First-principles data

[r²SCAN+rVV10] Na3Li2Bi4 (I4/mmm): cell volume V = 457.2 Å³, number of atoms in the cell = 18, volume per atom = 25.40 Å³
[mBEEF] Al3Si2Y2 (C2/m): cell volume V (14 atoms) = 264.1 Å³